Calculated properties

Calculations on CaCu5-type LaNi5 (space group P6/mmm) with DFT-PBE yield a magnetic moment of 1.37 μB per formula unit.

With HSEsol, we obtain for Ba2SrAg3P3 (barium strontium silver phosphide) (space group P-62m) a magnetic moment of 0.00 μB per formula unit.

With r2SCAN+rVV10, we obtain for NaSbI4 (space group P2/c) a magnetic moment of 0.00 μB per formula unit.

With r2SCAN+U, we obtain for Co5O8As (space group F-43m) a magnetic moment of 8.00 μB per formula unit.

With DFT (LDA), we obtain for the Ir-Co compound Ir5Co7 (space group P3m1) (remark: not the ground state) a magnetic moment of 10.26 μB per formula unit.

Calculations on C32H26CuN8O10 (space group P-1) with r2SCAN+rVV10 yield a magnetic moment of 1.00 μB per formula unit.

With DFT-PBE, we obtain for Co3FeO6 (cobalt iron oxide) (space group R3) a magnetic moment of 1.0 μB per formula unit.

With DFT (LDA), we obtain for TaTiN2 (space group P-6m2) a magnetic moment of 0.00 μB per formula unit.

Calculations on La5YGe4 (lanthanum yttrium germanide) (space group P1) with DFT (r2SCAN) (remark: the magnetic order is undecided) yield a magnetic moment of 0.00 μB per formula unit.

Calculations on L12-ordered AgCu3 with DFT (r2SCAN) yield a magnetic moment of 0.00 μB per formula unit.

Calculations on the Cu-Ru-Co-Ni compound CuRuCoNi (space group F-43m) with DFT-PBEsol (remark: another spin order may be lower) yield a magnetic moment of 3.9 μB per formula unit.

With r2SCAN+rVV10, we obtain for Ge2S3 (space group Pnma) a magnetic moment of 0.00 μB per formula unit.

Calculations on HoFeO3 (space group Pnma) with revPBE+D3 (remark: in its own antiferromagnetic order; 4f moments left out) yield a magnetic moment of 0.00 μB per formula unit.

Calculations on RbNaMoO4 (rubidium sodium molybdenum oxide) (space group P3) with r2SCANh yield a magnetic moment of 0.00 μB per formula unit.

With optB86b-vdW, we obtain for YInS2 (yttrium indium sulfide) (space group P-3m1) a magnetic moment of 0.00 μB per formula unit.

Calculations on PtW6Mo12Se36 (platinum tungsten molybdenum selenide) (space group P3m1) with r2SCAN+rVV10 yield a magnetic moment of 0.00 μB per formula unit.

Calculations on Y2GdScS6 (yttrium gadolinium scandium sulfide) (space group C2/m) with hybrid DFT (HSE06) (remark: another spin order may be lower) yield a magnetic moment of 7.0 μB per formula unit.

Calculations on CsP3O8 (space group P-1) with r2SCAN+rVV10 yield a magnetic moment of 0.00 μB per formula unit.

Calculations on LaYB2O6 (space group P-1) with DFT (r2SCAN) yield a magnetic moment of 0.00 μB per formula unit.

Calculations on bismuth nickelate (space group P21/c) with r2SCAN+rVV10 (remark: the magnetic order is undecided) yield a magnetic moment of 1.0 μB per formula unit.

With DFT (r2SCAN), we obtain for half-Heusler BiCoHf a magnetic moment of 0.00 μB per formula unit.

Calculations on Na3Y2NpSe6 (sodium yttrium neptunium selenide) (space group C2/m) with r2SCAN+rVV10 yield a magnetic moment of 0.00 μB per formula unit.

Calculations on C4O2N4S2 (space group P-1) with r2SCAN+D4 yield a magnetic moment of 0.00 μB per formula unit.

Calculations on Ca3CoO6 (calcium cobalt oxide) (space group C2/m) with optB86b-vdW (remark: another spin order may be lower) yield a magnetic moment of 3.0 μB per formula unit.

Calculations on Ti4CuO2 (titanium copper oxide) (space group Cmcm) with DFT (r2SCAN) yield a magnetic moment of 0.00 μB per formula unit.

Calculations on Ag2MgSnSe4 (silver magnesium tin selenide) (space group I-42m) with r2SCAN+rVV10 yield a magnetic moment of 0.00 μB per formula unit.

With DFT (r2SCAN), we obtain for Mn2CoGe3 (manganese cobalt germanide) (space group Cmmm) a magnetic moment of 0.00 μB per formula unit.

Calculations on the Sc-Ti-V-Pt compound Sc4TiVPt6 (space group C2/m) with DFT (r2SCAN) (remark: another spin order may be lower) yield a magnetic moment of 3.00 μB per formula unit.

Calculations on RbSbSe2 (space group C2/c) with r2SCANh yield a magnetic moment of 0.00 μB per formula unit.

Calculations on LaCoZn2 (space group Cmcm) with DFT-PBE yield a magnetic moment of 0.00 μB per formula unit.

With MS-PBEl, we obtain for SrMoFeP2 (strontium molybdenum iron phosphide) (space group I-4m2) (remark: another spin order may be lower) a magnetic moment of 2.52 μB per formula unit.

With DFT (r2SCAN), we obtain for sodium hexafluoroarsenate (space group P312) a magnetic moment of 0.00 μB per formula unit.